Computed values

CdAuF5 in P-1, triclinic was studied in DFT (PBEsol), where its volume per atom equals 16.5 Å^3/atom. Ti8Ge2Sb in C2/m, monoclinic was studied in r2SCAN meta-GGA (remark: metallic, and in good metals electrons carry most of the heat), where its Pugh's ratio B/G equals 2.22, its speed of sound (longitudinal) equals 5.78 km s⁻¹, its transverse acoustic velocity equals 3.06 km s⁻¹, its average speed of sound equals 3.42 km s⁻¹, its Debye temperature θ_D equals 397 K and its minimum phonon thermal conductivity equals 1.0 W/(m K).